First-principles data

| compound | space group | case | method | remark | result |
|---|---|---|---|---|---|
| Pd₇O₈ | Pm3̄, cubic | - | DFT (r2SCAN) | - | intraband plasma frequency 2.37 eV; Fermi-surface rms average of v_F 2.91 ×10⁵ m/s; ρ_0 × λ 27.4 ×10⁻¹⁶ Ω m²; transport spin polarization -31 % |
| Rb₂ZrBr₆(111) surface | Fm3̄m, cubic | 6.1 Å slab | evGW0@r2SCAN | - | calculated minimum vertical band gap 6.784 eV |
| V12Al3C8 | P63/mcm | - | DFT (r2SCAN) | - | EFG tensor eigenvalue V_zz for Al -3.45 ×10²¹ V/m²; electric field gradient asymmetry η at the aluminum nucleus 0.02; magnitude of the Al quadrupole coupling constant 12.2 MHz; Al NQR frequency ν_NQR (highest line) 3.67 MHz |
| calcium hydride iodide | P4/nmm, tetragonal | T/K = 300 | r2SCAN+rVV10 | - | κ_ph ∥ a 5.0 W/(m K); lattice thermal conductivity along [010] 5.0 W/(m K); κ_ph ∥ c 0.77 W/(m K) |
| Th₆PtC₄ | Cmcm, orthorhombic | - | r2SCAN+rVV10 | - | ΔE_f -0.58 eV/atom |
| Ho₇Au₂Te₂ | C2/m, monoclinic | - | DFT (r2SCAN) | - | Ho 5d projected DOS at the Fermi level (states/eV per Ho atom) 0.74; Au 5d projected DOS at the Fermi level (states/eV per Au atom) 0.067; Te 5s projected DOS at the Fermi level (states/eV per Te atom) 0.009; Te 5p projected DOS at the Fermi level (states/eV per Te atom) 0.046 |
| Mg₂PtAl(112̄0) surface | P6₃/mmc, hexagonal | 10.9 Å slab | HSE12 | doubtful: it includes the strain energy of another functional's geometry | surface energy γ 1.38 J/m2 |
| NH₄BAsO₄F | Cc, monoclinic | conduction-band electrons | HSE06+SOC | - | peak relaxation-time-normalized power factor at 300 K 3.3 ×10¹⁰ W/(m K² s); peak relaxation-time-normalized power factor at 600 K 9.0 ×10¹⁰ W/(m K² s); peak relaxation-time-normalized power factor at 900 K 15 ×10¹⁰ W/(m K² s) |
| Ti₂MoZn | P4/mmm, tetragonal | - | DFT (r2SCAN) | - | Ti 3d projected DOS at the Fermi level (states/eV per Ti atom) 1.19; Mo 4d projected DOS at the Fermi level (states/eV per Mo atom) 0.55; Zn 3d projected DOS at the Fermi level (states/eV per Zn atom) 0.035 |
| scandium sesquiselenide | Fddd, orthorhombic | hole-type charge carriers | r2SCAN+SOC | The undoped crystal's own electrons and holes change the coefficient by 10 μV/K or more up to 10¹⁸ per cm³ at 900 K, and the second set's often at heavier doping and lower temperature too. Those values hang on the gap, and on giving electrons and holes the same relaxation time. r2SCAN usually makes a gap too narrow. HSE06 gives these bands a gap of 1.30 eV | S at carrier concentration 1e+18 cm⁻³ and T = 600 K 539 uV/K; S at carrier concentration 1e+19 cm⁻³ and T = 600 K 343 uV/K; S at carrier concentration 1e+20 cm⁻³ and T = 600 K 162 uV/K; S at carrier concentration 1e+21 cm⁻³ and T = 600 K 46 uV/K |
| Ce₄NpO₁₀ | I4/mmm, tetragonal | - | DFT (r2SCAN) | - | ΔE_f -3.71 eV/atom |
| m-hafnium(IV) oxide | - | Ti–N complex (Ti_Hf–Nᵢ) | hybrid DFT (HSE06) | a lower state of Ti_Hf–N_i(-4) may be missing; Ti_Hf–N_i can rearrange into a lower defect; shallow levels aren't counted | minimum stable charge -4 e |
| NbMo₂Ru | Ama2, orthorhombic | - | PET-OMAD-S (machine-learned potential) | - | frequency of the lowest Γ-point optical mode (negative values denote imaginary frequencies) 99.54 cm^-1 |
| stannous metaphosphate | Cc, monoclinic | - | r2SCAN shifted to the HSE06 gap | - | long-wavelength refractive index 1.63; electronic part of the relative permittivity (ε_el) 2.66; index of refraction n for 589 nm light 1.66; long-wavelength birefringence 0.060; double refraction for 589 nm light 0.066; Abbe coefficient 36 |
| cubic BAs | F-43m | B vacancy, in the growth that favours it most | r2SCAN with HSE06 band edges | further charges may be stable | energy of defect formation with the Fermi level at the gap centre 2.42 eV |
| CoInIrS4 | C2/m | - | r2SCAN+rVV10 | - | ΔE_f -0.59 eV/atom |